DFT results

With r2SCAN+SOC, we obtain for BaCaPt2N2 [P-4m2] a D(E) averaged from about 0.2 eV below to about 0.2 eV above E_F of 0.297 states/eV per atom. With HSE06, we obtain for a La6Co2N(110) slab [C2/m] (film thickness 3.7 Å) a D(E) averaged from about 0.2 eV below to about 0.2 eV above E_F of 0.728 states/eV per atom. With HSE06, we obtain for Y3GaN [Pm-3m] a D(E) averaged from about 0.2 eV below to about 0.2 eV above E_F of 0.334 states/eV per atom, a modulus of rigidity (Hill average) of 73.44 GPa, a Hill-averaged Young's modulus of 175.2 GPa, a C11 of 202.3 GPa, a C12 of 41.41 GPa and a C44 of 69.10 GPa. With TM, we obtain for TiPt2 [Immm] a D(E) averaged from about 0.2 eV below to about 0.2 eV above E_F of 0.631 states/eV per atom and a mean Fermi speed of 4.334 10⁵ m/s. Calculations on ScRuIn5 [P4/mmm] with vdW-DF2 yield a D(E) averaged from about 0.2 eV below to about 0.2 eV above E_F of 0.560 states/eV per atom. Calculations on Pt5PbP [P4/mmm] (+2.4% biaxial strain parallel to (110), zero out-of-plane strain) with SG4 yield a D(E) averaged from about 0.2 eV below to about 0.2 eV above E_F of 0.372 states/eV per atom, a strain energy per atom of 25.58 meV/atom and a mean in-plane normal stress in the tension-positive convention of 9.931 GPa. With PBEsol, we obtain for Sc5CoGa4 [P4/mmm] (-3% biaxial strain parallel to (001), zero out-of-plane strain) a D(E) averaged from about 0.2 eV below to about 0.2 eV above E_F of 0.426 states/eV per atom, a degree of spin polarisation around E_F of 1.74 %, a maximum atom-resolved spin moment of 0.689 Bohr magnetons, a magnetocrystalline anisotropy energy (MAE, easy axis positive) of 0.000 meV/atom, a uniaxial magnetocrystalline anisotropy constant K_u (positive for easy axis) of -0.004 MJ/m³ and an element-resolved orbital moment for the most magnetic element of 0.030 Bohr magnetons. With vdW-DF-cx, we obtain for BaLa2Ir [R3m] a D(E) averaged from about 0.2 eV below to about 0.2 eV above E_F of 0.987 states/eV per atom and a mean Fermi speed of 2.908 10⁵ m/s. With HSE12s, we obtain for a Ta6Nb(10-11) slab [R-3] (film thickness 8.2 Å) a D(E) averaged from about 0.2 eV below to about 0.2 eV above E_F of 0.991 states/eV per atom. With LDA, we obtain for Pd3Cu [Pmmm] a D(E) averaged from about 0.2 eV below to about 0.2 eV above E_F of 1.520 states/eV per atom and a mean Fermi speed of 2.258 10⁵ m/s. With r2SCAN+SOC, we obtain for the (010) surface of CoAsS [Pmn21] (18.1 Å film) a D(E) averaged from about 0.2 eV below to about 0.2 eV above E_F of 0.137 states/eV per atom. Calculations on rock-salt mercury sulfide [Fm-3m] with r2SCAN yield a D(E) averaged from about 0.2 eV below to about 0.2 eV above E_F of 0.444 states/eV per atom and a mean Fermi speed of 5.483 10⁵ m/s. With optB86b-vdW, we obtain for Ti5Ru [Cmmm] (ε = +3% along [100], all other strain components zero) a D(E) averaged from about 0.2 eV below to about 0.2 eV above E_F of 1.306 states/eV per atom. With WC, we obtain for TiMnPtTl [F-43m] (remark: doubtful) a D(E) averaged from about 0.2 eV below to about 0.2 eV above E_F of 1.279 states/eV per atom, a mean Fermi speed of 2.309 10⁵ m/s, a degree of spin polarisation around E_F of -55.36 % and a maximum atom-resolved spin moment of 3.293 Bohr magnetons. Calculations on CaRh2Al2 [P4/mbm] with WC yield a D(E) averaged from about 0.2 eV below to about 0.2 eV above E_F of 0.308 states/eV per atom. With OFR2, we obtain for PtNi7 [P-6m2] a D(E) averaged from about 0.2 eV below to about 0.2 eV above E_F of 1.813 states/eV per atom, a degree of spin polarisation around E_F of -79.89 % and a maximum atom-resolved spin moment of 0.717 Bohr magnetons. With HISS, we obtain for ordered Sn0.5Ge0.5 [Cm] a D(E) averaged from about 0.2 eV below to about 0.2 eV above E_F of 0.301 states/eV per atom and a mean Fermi speed of 6.795 10⁵ m/s. Calculations on FePd2Co2Pt4 [Cm] with r2SCAN yield a D(E) averaged from about 0.2 eV below to about 0.2 eV above E_F of 0.629 states/eV per atom, a degree of spin polarisation around E_F of -36.23 % and a maximum atom-resolved spin moment of 3.379 Bohr magnetons. With PBEsol, we obtain for PdInSb [P4/nmm] a D(E) averaged from about 0.2 eV below to about 0.2 eV above E_F of 0.424 states/eV per atom, a Drude plasma energy ħω_p averaged over directions of 5.750 eV, a free-carrier plasma energy in the ab plane of 6.254 eV, a direction-averaged ρλ of 12.42 10⁻¹⁶ Ω m², a basal-plane resistivity scaling figure of merit (ρ_0λ) of 10.58 10⁻¹⁶ Ω m² and a ρ_0 × λ (∥ c) of 19.05 10⁻¹⁶ Ω m². With SOGGA, we obtain for AgZn5 [P-62m] a D(E) averaged from about 0.2 eV below to about 0.2 eV above E_F of 0.150 states/eV per atom, a modulus of rigidity (Hill average) of 56.76 GPa, a Hill-averaged Young's modulus of 145.3 GPa, a C11 of 177.1 GPa, a C13 of 81.99 GPa and a C33 of 183.9 GPa. With PBEsol, we obtain for SrCu4P2 [R-3m] a D(E) averaged from about 0.2 eV below to about 0.2 eV above E_F of 0.238 states/eV per atom, a modulus of rigidity (Hill average) of 32.37 GPa, a Hill-averaged Young's modulus of 87.76 GPa, a C11 of 189.8 GPa, a C12 of 86.30 GPa and a C13 of 54.60 GPa. Calculations on Zr3S5Te [P3m1] with r2SCAN+SOC yield a D(E) averaged from about 0.2 eV below to about 0.2 eV above E_F of 0.196 states/eV per atom. Calculations on Pt2CuLi [Fm-3m] with r2SCAN yield a D(E) averaged from about 0.2 eV below to about 0.2 eV above E_F of 0.648 states/eV per atom, a mean Fermi speed of 4.158 10⁵ m/s, a Drude plasma energy ħω_p averaged over directions of 6.029 eV and a direction-averaged ρλ of 8.424 10⁻¹⁶ Ω m². With LDA, we obtain for aluminum diboride (AlB2) [P6/mmm] (under +1.2% shear between [11-20] and [1-100]) a D(E) averaged from about 0.2 eV below to about 0.2 eV above E_F of 0.120 states/eV per atom, a strain energy per atom of 0.928 meV/atom and a shear component of the stress tensor of 3.029 GPa.